Within r²SCAN+rVV10, monoclinic SrScO2 (P2_1/m) is found to have a density of 3.45 g/cm^3, an energy above the convex hull of competing phases of 77 meV/atom, an energy of cohesion of 6.14 eV/atom and a density of states at the Fermi energy of 0.17 per eV per atom. hexagonal potassium bismuthide (P6_3cm) was studied in r²SCAN+rVV10, where its density equals 3.08 g/cm^3. In the lab, K3Bi (P63/mmc) shows a density of 2.98 g/cm³. CdAs2 (I4122) was studied in r²SCAN+rVV10, where its density equals 5.83 g/cm^3, its energy above the convex hull of competing phases equals -25 meV/atom and its energy of cohesion equals 2.62 eV/atom. When it is measured, the density is 5.88 g/cm³ (tetragonal). orthorhombic LaFe5P3 (Cmcm) was studied in DFT (r2SCAN), where its density equals 6.54 g/cm^3, its energy above the convex hull of competing phases equals 25 meV/atom, its energy of cohesion equals 4.76 eV/atom and its density of states at the Fermi energy equals 0.51 per eV per atom. W0.6Zr0.4 glass was studied in DFT (r2SCAN) (remark: a learned potential made the glass), where its density equals 12.8 g/cm^3. amorphous Si0.94Zn0.06O1.94 was studied in r²SCAN+rVV10 (remark: a learned potential made the glass; the cells have voids), where its density equals 2.33 g/cm^3. amorphous Hf33La26Al24Y17 oxide was studied in r²SCAN+rVV10 (remark: a learned potential made the glass), where its density equals 6.58 g/cm^3. Within DFT (r2SCAN), rhombohedral Li3YNi8 (R3m) is found to have a density of 6.29 g/cm^3, an energy above the convex hull of competing phases of 28 meV/atom, an energy of cohesion of 3.96 eV/atom and a density of states at the Fermi energy of 0.56 per eV per atom. Within r²SCAN+rVV10, amorphous Al0.54Mg0.46OxNy (N/(N+O) = 0.29) (remark: a learned potential made the glass) is found to have a density of 2.957 g/cm^3, a Young's modulus (Y) of 155.402 GPa, an average cation coordination of 4.326, an average bond length d_avg of 1.935 Å and a ΔE_f of -2.473 eV/atom. monoclinic AlSe2O5F (P2/c) was studied in r²SCAN+D4, where its density equals 3.81 g/cm^3 and its energy above the convex hull of competing phases equals 20 meV/atom. Al19Mg60Ni21 glass was studied in DFT (r2SCAN) (remark: a learned potential made the glass), where its density equals 2.94 g/cm^3. orthorhombic TiMo4Ga2 (Pmmm) was studied in DFT (r2SCAN), where its density equals 8.93 g/cm^3, its energy above the convex hull of competing phases equals 19 meV/atom, its energy of cohesion equals 4.96 eV/atom and its density of states at the Fermi energy equals 0.43 per eV per atom. trigonal Mg3Ta6O11 (P-3m1) was studied in DFT (r2SCAN), where its density equals 9.40 g/cm^3, its energy above the convex hull of competing phases equals 5 meV/atom and its energy of cohesion equals 6.86 eV/atom. tetragonal Ag2FeGaTe4 (P-4m2) was studied in r²SCAN+rVV10, where its density equals 5.99 g/cm^3, its energy above the convex hull of competing phases equals 58 meV/atom and its energy of cohesion equals 3.18 eV/atom. cubic Mo24AuSi7 (Im-3) was studied in DFT (r2SCAN), where its density equals 9.50 g/cm^3, its energy above the convex hull of competing phases equals 18 meV/atom, its energy of cohesion equals 5.62 eV/atom and its density of states at the Fermi energy equals 0.49 per eV per atom. Within r²SCAN+rVV10, triclinic ordered Mg0.75Cd0.25Sb2 (P1) is found to have a density of 4.51 g/cm^3, an energy above the convex hull of competing phases of 77 meV/atom and an energy of cohesion of 2.57 eV/atom. tetragonal Hf3Co4Pd2In3 (I4/mmm) was studied in DFT (r2SCAN), where its density equals 11.47 g/cm^3, its energy above the convex hull of competing phases equals -10 meV/atom, its energy of cohesion equals 4.90 eV/atom and its density of states at the Fermi energy equals 0.25 per eV per atom. Within r²SCAN+rVV10, tetragonal ZrOTe (P4/nmm) is found to have a density of 6.53 g/cm^3, an energy above the convex hull of competing phases of 21 meV/atom and an energy of cohesion of 6.19 eV/atom. amorphous Si58Al24Sr11B7 oxide was studied in r²SCAN+rVV10 (remark: a learned potential made the glass), where its density equals 2.61 g/cm^3. Within DFT (r2SCAN), Ti3B3N (Cmcm) is found to have a density of 4.79 g/cm^3, an energy above the convex hull of competing phases of 20 meV/atom, an energy of cohesion of 6.63 eV/atom and a density of states at the Fermi energy of 0.28 per eV per atom. BiInO3 (Pna21) was studied in r²SCAN+rVV10, where its density equals 8.87 g/cm^3, its energy above the convex hull of competing phases equals 20 meV/atom and its energy of cohesion equals 4.36 eV/atom. Within DFT (r2SCAN), Co9Fe80P11 glass (remark: a learned potential made the glass) is found to have a density of 7.42 g/cm^3. Within r²SCAN+rVV10, rhombohedral bismuth(III) sulfide (R-3m) is found to have a density of 6.52 g/cm^3 and an energy of cohesion of 3.29 eV/atom. When Bi2S3 (Pnma) is measured, the cohesive energy is 2.8889 eV per atom (298 K, standard enthalpy of atomisation). When Bi2S3 (bismuthinite, Pnma) is measured, the density is 6.81 g/cm³ (mineral, from specific gravity). Within DFT (r2SCAN), Ag2In2GeSe6 (Cc) is found to have a density of 5.57 g/cm^3, an energy above the convex hull of competing phases of 10 meV/atom and an energy of cohesion of 3.16 eV/atom. rhombohedral Ba24Sr7YbO32 (R3m) was studied in r²SCAN0, where its density equals 5.92 g/cm^3 and its energy above the convex hull of competing phases equals 56 meV/atom. trigonal Al8N5P3 (P3m1) was studied in DFT (r2SCAN), where its density equals 2.876 g/cm^3, its average distance from each atom to its closest neighbor equals 2.000 Å, its unit-cell parameter a equals 3.379 Å, its c equals 22.13 Å and its mean first-shell distance ⟨R⟩ for the Al site equals 2.058 Å. Within DFT (r2SCAN), brannerite-type ZnV2O6 (C2/m) is found to have a density of 4.36 g/cm^3, an energy above the convex hull of competing phases of 5 meV/atom and an energy of cohesion of 5.43 eV/atom. Experiment gives ZnV2O6 (C2) a density of 4350 kg/m³. tetragonal MoRhAl (I4mm) was studied in DFT-PBEsol, where its density equals 8.902 g/cm^3, its average distance from each atom to its closest neighbor equals 2.601 Å, its unit-cell parameter a equals 2.835 Å, its c equals 10.48 Å and its average distance from the Al site to its 12 nearest neighbors equals 2.705 Å. cubic Mo3Rh (Pm-3n) ((110)-plane biaxial strain: +0.75%) was studied in DFT (r2SCAN), where its density equals 10.55 g/cm^3, its average distance from each atom to its closest neighbor equals 2.554 Å, its shortest Rh–neighbor distance in the first coordination shell equals 2.762 Å, its distance from Rh to its farthest first-shell neighbor equals 2.789 Å and its perpendicular strain ε_⊥ along the (110) normal equals -0.741 %.